Computed values

Q: What does PBE give for Na4HF3 in #221?
A: The enthalpy of mixing ΔH_mix from the Fm-3m end members NaF and NaH is 2.648 meV per atom.